First-principles data

With Stillinger-Weber (force field), we obtain for trigonal Hg1 Se1 Te3 Zn3 (P3m1) a unit-cell volume of 224.2 Å³, a number of formula units Z of 1 and a volume per atom of 28.02 Å³. With DFT-r2SCAN, we obtain for orthorhombic Cs3 Na1 S4 (Immm) a unit cell volume of 561.7 Å³ and a number of formula units Z of 2.